Computed values

With r²SCAN, we obtain for the (11-21) surface of CuScSi (P-62m) a surface energy γ of 1.61 J/m2.

With r2SCAN+rVV10, we obtain for the (11-20) surface of Cd5TeSe4 (P3m1) (outermost layer Cd5TeSe4, subsurface Cd5TeSe4) a surface energy γ of 0.39 J/m2.

Calculations on the (10-11) surface of hcp Y (P63/mmc) (ending in Y over Y) with r²SCAN yield a surface energy γ of 1.03 J/m2.

With r²SCAN, we obtain for the (001) surface of Ga2TaHf3 (Fmm2) a surface energy γ of 2.47 J/m2.

With r²SCAN, we obtain for the (103) surface of SrPd2Si2 (I4/mmm) a surface energy γ of 0.91 J/m2.

With r2SCAN+U+rVV10, we obtain for the (10-1) surface of SnTiF8 (P21) a surface energy γ of 0.22 J/m2.

With r²SCAN, we obtain for the (120) surface of Zr2Ti3Ge4 (Pnma) a surface energy γ of 1.95 J/m2.

With r²SCAN, we obtain for the (11-20) surface of Sr2BiIrO6 (R-3) (ending in O over O and O) a surface energy γ of 0.70 J/m2.